Computed values

HSE06 run on BaSrMgIn (space group F-43m, No. 216), (1 1 0) facet, slab thickness = 8.8 Å (remark: doubtful: it includes the strain energy of another functional's geometry) finished: surface energy = 0.5 J/m^2
SevenNet-l3i5 (machine-learned potential) run on W₂Sn₂Te₅Se₃ (space group Pm, No. 6) (remark: doubtful: it includes the strain energy of another functional's geometry) finished: E_f = -0.1 eV per atom
r2SCAN run on SrSb₂Te₄ (space group P2₁/m, No. 11) finished: calculated Eg = 0.8 eV
r2SCAN run on NbCoPt₂ (space group Pmmn, No. 59) finished: elastic stiffness C11 = 402 GPa, elastic stiffness C12 = 120 GPa, elastic stiffness C13 = 188 GPa, elastic stiffness C22 = 459 GPa, elastic stiffness C23 = 156 GPa, elastic stiffness C33 = 395 GPa
HSE06+D3(BJ) run on InSH (space group Pm, No. 6) finished: calculated Eg = 2.6 eV
r2SCAN run on YZn₄ (space group I4/mmm, No. 139) finished: imaginary part of the interband dielectric function at 3 eV = 15, imaginary part of the interband dielectric function at 5 eV = 6.8
HSE06 run on TaGe (space group P2₁3, No. 198), Ge-site As, 1 out of 16 finished: density of states within about 0.4 eV of the Fermi energy = 0.263 states/eV per atom
PBEsol run on SnGe₉Si₂ (space group P3m1, No. 156) finished: c44 = 35.84 GPa, νH = 0.241, Vickers hardness predicted by an empirical model = 6.359 GPa, longitudinal acoustic velocity (polycrystalline average) = 4.990 km s⁻¹, transverse acoustic velocity vT in polycrystalline form = 2.916 km s⁻¹, Debye characteristic temperature from elastic data = 337.8 K
r2SCAN run on Ti2Ni2GaSb (space group I-42d) finished: wavenumber of the most intense infrared band = 260 cm-1, integrated intensity of the strongest infrared absorption band = 1067 km/mol, total infrared absorption intensity = 2726 km/mol, max. polar LO freq. = 314 cm-1
r2SCAN run on Ca₆RuBi₂ (space group P2₁/c, No. 14), (1 0 -1) facet finished: surface energy = 0.5 J/m^2
HSE06 run on TlNbH₂Cl₈ (space group P-1, No. 2) finished: calculated Eg = 3.0 eV
r2SCAN+rVV10 run on K₂ThSe₃ (space group C2/m, No. 12) finished: closest Th–Se contact distance = 2.92 Å, closest K–Se contact distance = 3.17 Å